DFT results

Within r²SCAN, Ta₂Ni₉Zn [I4/mmm] is found to have a conventional cell volume (Z = 2) of 279.4 Å³.
TaIr2Te2 [Pbam] was studied in r2SCAN+rVV10, where its conventional cell volume equals 430.6 Å³, its number of atoms in the cell equals 20 and its volume per atom equals 21.53 Å³.
Rb₂PdBr₂ClI [Amm2] was studied in HSE06, where its conventional cell volume (14 atoms) equals 553.1 Å³.
PtGaSi [P4/nmm] was studied in PET-OMat-S (machine-learned potential), where its conventional cell volume (Z = 2) equals 103.6 Å³ and its volume per atom equals 17.27 Å³.
Hf4TaNb3N4 [I4mm] was studied in PBEsol, where its conventional cell volume (24 atoms) equals 331.7 Å³.
SrCu₄P₂ [R-3m] was studied in r²SCAN, where its conventional cell volume (hexagonal axes, 21 atoms) equals 328.2 Å³.
Ti₂CuSn [Cmmm] was studied in r²SCAN, where its conventional cell volume equals 134.0 Å³ and its number of formula units Z equals 2.
Within PBEsol, Li2Pb2S3 [C2/m] is found to have a conventional cell volume (Z = 2) of 310.4 Å³.
Within PET-OMat-S (machine-learned potential), Ti₂VS₃ [P6₃22] is found to have a conventional cell volume of 172.3 Å³, a number of atoms in the cell of 12 and a volume per atom of 14.36 Å³.
Within r2SCAN+D3(BJ), NbSnS₂Se₂ [P-6m2] is found to have a conventional cell volume of 132.6 Å³, a number of formula units Z of 1 and a volume per atom of 22.10 Å³.
MnSn3Te4 [Pm-3m] was studied in SevenNet-0 (machine-learned potential) (remark: not the ground state), where its conventional cell volume (Z = 1) equals 249.0 Å³ and its volume per atom equals 31.13 Å³.
Within r²SCAN, Sr₃Cu₂Sc₂O₅S₂ [I4/mmm] is found to have a conventional cell volume of 428.7 Å³ and a number of formula units Z of 2.